Computed values

NaCaAlIrO6 (space group P4/n) was studied in r²SCANh, where its calculated bandgap energy equals 0.92 eV.